## NiPt$_{4}$Ag (P4/mmm)
DFT (r2SCAN) results
N(E$_{F}$) including spin-orbit coupling: 0.71 per eV per atom

## Ta6Nb5 (C2/m)
DFT (r2SCAN) results
N(E$_{F}$) including spin-orbit coupling: 1.28 per eV per atom
SOC-corrected cohesive energy: 6.99 eV atom⁻¹

## Pd4Au5Zn2 (P2/m)
DFT (r2SCAN) results
N(E$_{F}$) including spin-orbit coupling: 0.28 per eV per atom

## Th2Zn (I4/mcm)
DFT (r2SCAN) results
N(E$_{F}$) including spin-orbit coupling: 0.84 per eV per atom

## ScRh2Sb (I4/mmm)
DFT (r2SCAN) results
N(E$_{F}$) including spin-orbit coupling: 0.36 per eV per atom

## La4SnCSb (Cmcm)
DFT (r2SCAN) results
N(E$_{F}$) including spin-orbit coupling: 0.51 per eV per atom

## Rh$_{4}$Sn$_{5}$ (Fmmm)
DFT (r2SCAN) results
N(E$_{F}$) including spin-orbit coupling: 0.34 per eV per atom

## Sc$_{3}$HfNi$_{8}$ (R3m)
DFT (r2SCAN) results
N(E$_{F}$) including spin-orbit coupling: 0.78 per eV per atom
SOC-corrected cohesive energy: 5.03 eV atom⁻¹

## CaCoNp$_{2}$N$_{4}$ (Cmcm)
DFT (r2SCAN) results
N(E$_{F}$) including spin-orbit coupling: 0.55 per eV per atom

## Y$_{2}$NiIr (Fm$\bar{3}$m)
DFT (r2SCAN) results
N(E$_{F}$) including spin-orbit coupling: 0.55 per eV per atom
SOC-corrected cohesive energy: 5.40 eV atom⁻¹

## CaMgPtGa$_{2}$ (Imm2)
DFT (r2SCAN) results
N(E$_{F}$) including spin-orbit coupling: 0.51 per eV per atom

## Mn5Co6Sb (Immm)
DFT (r2SCAN) results
N(E$_{F}$) including spin-orbit coupling: 0.58 per eV per atom

## Ag14AuTe (Amm2)
DFT (r2SCAN) results
N(E$_{F}$) including spin-orbit coupling: 0.28 per eV per atom

## Sc$_{8}$CTe$_{4}$Se$_{3}$ (R$\bar{3}$m)
DFT (r2SCAN) results
N(E$_{F}$) including spin-orbit coupling: 0.40 per eV per atom

## Fe2Pd9Sn (P4/mmm)
DFT (r2SCAN) results
N(E$_{F}$) including spin-orbit coupling: 0.45 per eV per atom

## ErAuSn (P63mc)
DFT (r2SCAN) results
N(E$_{F}$) including spin-orbit coupling: 0.11 per eV per atom

## PaRu$_{2}$Au (P4/mmm)
DFT (r2SCAN) results
N(E$_{F}$) including spin-orbit coupling: 0.74 per eV per atom

## Sc6Ir5In (Immm)
DFT (r2SCAN) results
N(E$_{F}$) including spin-orbit coupling: 0.19 per eV per atom

## RbAsPo$_{2}$ (R$\bar{3}$m)
r²SCAN+rVV10 results
N(E$_{F}$) including spin-orbit coupling: 0.004 per eV per atom

## Sc$_{2}$Pd$_{3}$Au$_{4}$ (C2/m)
DFT (r2SCAN) results
N(E$_{F}$) including spin-orbit coupling: 0.45 per eV per atom

## LaYAu3 (Cmcm)
DFT (r2SCAN) results
N(E$_{F}$) including spin-orbit coupling: 0.75 per eV per atom

## Ca$_{6}$Bi$_{3}$O (Cmc2$_{1}$)
r²SCAN+rVV10 results
N(E$_{F}$) including spin-orbit coupling: 0.31 per eV per atom

## K$_{2}$Ni$_{2}$PuS$_{4}$ (C2/m)
DFT (r2SCAN) results
N(E$_{F}$) including spin-orbit coupling: 0.51 per eV per atom

## La$_{3}$Ir$_{2}$CuIn$_{3}$ (P$\bar{6}$2m)
DFT (r2SCAN) results
N(E$_{F}$) including spin-orbit coupling: 0.64 per eV per atom

## Ni$_{9}$Pd$_{2}$Pt (P4/mmm)
DFT (r2SCAN) results
N(E$_{F}$) including spin-orbit coupling: 1.26 per eV per atom

## FrIrGe (P4/nmm)
r²SCAN+rVV10 results
N(E$_{F}$) including spin-orbit coupling: 0.22 per eV per atom

## MgZrCdTl (Pmmm)
DFT (r2SCAN) results
N(E$_{F}$) including spin-orbit coupling: 0.38 per eV per atom

## Ba$_{6}$PtCuAu$_{2}$ (R3)
DFT (r2SCAN) results
N(E$_{F}$) including spin-orbit coupling: 0.65 per eV per atom

## ordered CeW$_{0.5}$Mo$_{0.5}$N$_{3}$ (P2$_{1}$/c)
DFT (r2SCAN) results
N(E$_{F}$) including spin-orbit coupling: 0.60 per eV per atom

## Cs$_{2}$PaTe$_{3}$O$_{12}$ (R$\bar{3}$m)
DFT (r2SCAN) results
N(E$_{F}$) including spin-orbit coupling: 0.08 per eV per atom

## NbW$_{6}$Mo$_{3}$ (P2$_{1}$/m)
DFT (r2SCAN) results
N(E$_{F}$) including spin-orbit coupling: 0.38 per eV per atom

## AgAu6Al (P4/mmm)
DFT (r2SCAN) results
N(E$_{F}$) including spin-orbit coupling: 0.31 per eV per atom